Computed values

* K4Li2TiGe4O13 (space group P4nc): DFT (r2SCAN) in-plane (ab) electron effective mass 0.88 m0, electron effective mass along [001] 0.59 m0